crystal & method & remark & result \\
\hline
P6/mmm YGa2(0001) on P63/mcm Ti5Si3(0001) & r2SCAN+rVV10 & - & W$_{sep}$ 3.21 J m-2; shortest interfacial contact distance 2.57 Å; contact potential difference Φ(YGa$_{2}$) − Φ(Ti$_{5}$Si$_{3}$) 1.14 eV \\
Mo$_{5}$Ge$_{3}$(110)/Cr$_{3}$C(010) interface & r2SCAN+rVV10 & - & W$_{sep}$ 5.45 J m-2; shortest interfacial contact distance 2.32 Å; contact potential difference Φ(Mo$_{5}$Ge$_{3}$) − Φ(Cr$_{3}$C) -0.278 eV \\
LaN(100)/SrTiN$_{2}$(001) interface & r2SCAN+rVV10 & - & W$_{sep}$ 1.77 J m-2; shortest interfacial contact distance 2.60 Å; interfacial dipole 0.95 eV \\
Ra(100)/Yb(100) interface & r2SCAN+rVV10 & - & W$_{sep}$ 0.69 J m-2; shortest interfacial contact distance 4.18 Å \\
R-3c AlF3(10-14) on P213 RuSi(110) & r2SCAN+rVV10 & - & W$_{sep}$ 0.54 J m-2; shortest interfacial contact distance 2.30 Å; interfacial dipole 1.09 eV \\
Al$_{5}$C$_{3}$N(0001)/AlSb(111)B interface & r2SCAN+rVV10 & - & W$_{sep}$ 0.94 J m-2; shortest interfacial contact distance 2.10 Å; interfacial dipole -1.95 eV \\
Nb$_{3}$Si(100)/cubic La(100) interface & r2SCAN+rVV10 & - & W$_{sep}$ 2.89 J m-2; shortest interfacial contact distance 3.01 Å; contact potential difference Φ(Nb$_{3}$Si) − Φ(La) 0.775 eV \\
Sr$_{2}$SnS$_{4}$(010)/BaZnOS(010) interface & r2SCAN+rVV10 & - & W$_{sep}$ 0.74 J m-2; shortest interfacial contact distance 2.88 Å; interfacial dipole -0.51 eV \\
Pm-3m SrTl(110) on Pna21 LiB3O5(100) & r2SCAN+rVV10 & this method failed a lab check: work of separation & W$_{sep}$ 0.69 J m-2 \\
P-6m2 MoP(10-10) on Ibam Ba2ZnSb2(010) & r2SCAN+rVV10 & this method failed a lab check: work of separation & W$_{sep}$ 1.01 J m-2 \\
Pt(111) on BaO-ended BaTiO3(001) (cubic perovskite structure) & r2SCAN+rVV10 & this method failed a lab check: a work of adhesion's change between two substrates & W$_{sep}$ 0.88 J m-2; work of adhesion (capped at twice the metal surface energy) 0.88 J m-2; contact angle 126 degrees \\
ZrAl$_{3}$(001)/BeSe(110) interface & r2SCAN+rVV10 & this method failed a lab check: work of separation & W$_{sep}$ 0.762 J m-2 \\
MnIr(110)/Fe$_{3}$Al$_{2}$Si$_{4}$(001) interface & r2SCAN+rVV10 & - & W$_{sep}$ 5.90 J m-2; shortest interfacial contact distance 2.37 Å; contact potential difference Φ(MnIr) − Φ(Fe$_{3}$Al$_{2}$Si$_{4}$) 0.21 eV \\
Ba$_{2}$SnO$_{4}$(001)/MgO(100) interface & r2SCAN+rVV10 & - & W$_{sep}$ 0.740 J m-2; shortest interfacial contact distance 2.16 Å; interfacial dipole -1.74 eV \\
AlF$_{3}$(0001)/Y$_{2}$SiO$_{5}$(11$\bar{1}$) interface & r2SCAN+rVV10 & - & W$_{sep}$ 1.79 J m-2; shortest interfacial contact distance 1.74 Å; interfacial dipole 3.14 eV \\
Li$_{2}$Se(111)/GaS(0001) interface & r2SCAN+rVV10 & - & W$_{sep}$ 0.231 J m-2; shortest interfacial contact distance 2.88 Å; interfacial dipole 0.00222 eV \\
MgSb$_{2}$O$_{6}$(100)/MgF$_{2}$(100) interface & r2SCAN+rVV10 & - & W$_{sep}$ 2.27 J m-2; shortest interfacial contact distance 1.97 Å; interfacial dipole 0.439 eV \\
P63/mmc Nd(0001) on P-6m2 WC(11-20) & r2SCAN+rVV10 & - & W$_{sep}$ 3.51 J m-2; shortest interfacial contact distance 2.38 Å; contact potential difference Φ(Nd) − Φ(WC) -1.47 eV \\
δ-NbN(100)/Na$_{2}$S(110) interface & r2SCAN+rVV10 & this method failed a lab check: work of separation & W$_{sep}$ 0.90 J m-2 \\
TiS$_{3}$(001)/AlAs(110) interface & r2SCAN+rVV10 & - & W$_{sep}$ 0.23 J m-2; shortest interfacial contact distance 2.58 Å; interfacial dipole -0.53 eV \\
BaMoO$_{4}$(101)/Si$_{2}$N$_{2}$O(110) interface & r2SCAN+rVV10 & - & W$_{sep}$ 1.28 J m-2; shortest interfacial contact distance 1.66 Å; interfacial dipole -2.39 eV \\
C2/m As2Te3(001) on P63/mmc MoTe2(0001) & r2SCAN+rVV10 & - & W$_{sep}$ 0.29 J m-2; shortest interfacial contact distance 3.42 Å; interfacial dipole 0.13 eV \\
Ni(111) on top of K-terminated cubic perovskite-structured KMgF$_{3}$(001) & r2SCAN+rVV10 & this method failed a lab check: a work of adhesion's change between two substrates & W$_{sep}$ 0.34 J m-2; work of adhesion (capped at twice the metal surface energy) 0.34 J m-2; contact angle 150 degrees \\
Ccce AuSn4(010) on Pm-3m LaCd(111) & r2SCAN+rVV10 & - & W$_{sep}$ 1.94 J m-2; shortest interfacial contact distance 2.83 Å; contact potential difference Φ(AuSn$_{4}$) − Φ(LaCd) 1.93 eV \\
Sr$_{3}$P$_{4}$(100)/MoSe$_{2}$(0001) interface & r2SCAN+rVV10 & - & W$_{sep}$ 0.223 J m-2; shortest interfacial contact distance 3.24 Å; interfacial dipole -0.375 eV \\
LaZn(110)/HoS(100) interface & r2SCAN+rVV10 & - & W$_{sep}$ 1.21 J m-2; shortest interfacial contact distance 2.95 Å; contact potential difference Φ(LaZn) − Φ(HoS) 0.792 eV \\
Bi$_{2}$Se$_{3}$(0001)/HfGeO$_{4}$(001) interface & r2SCAN+rVV10 & - & W$_{sep}$ 0.31 J m-2; shortest interfacial contact distance 3.12 Å; interfacial dipole -0.17 eV \\
double-layer SiH & r2SCAN+rVV10 & - & work of separation W$_{sep}$ 0.127 J m-2; shear stiffness 16.0 GPa/nm; gap between the layers' outermost nuclei 1.34 Å \\
P63/mcm Hf5Ge3(10-10) on Pna21 CdP2(100) & r2SCAN+rVV10 & this method failed a lab check: work of separation & W$_{sep}$ 2.29 J m-2 \\
YSi(010)/ZnF$_{2}$(110) interface, coincidence cell 3 & r2SCAN+rVV10 & this method failed a lab check: work of separation & W$_{sep}$ 1.57 J m-2 \\
K$_{3}$AuO(110)/CdZnTe$_{2}$(112) [zincblende (110)] interface & r2SCAN+rVV10 & - & W$_{sep}$ 0.22 J m-2; shortest interfacial contact distance 3.39 Å; interfacial dipole -1.81 eV \\
BeS(110)/Te(10$\bar{1}$0) interface & r2SCAN+rVV10 & - & W$_{sep}$ 0.25 J m-2; shortest interfacial contact distance 2.70 Å; interfacial dipole 0.48 eV \\